Calculations on UB2 in P6/mmm with rev-vdW-DF2 yield a spin magnetic moment μ_S on the uranium atom of 0.00 Bohr magnetons.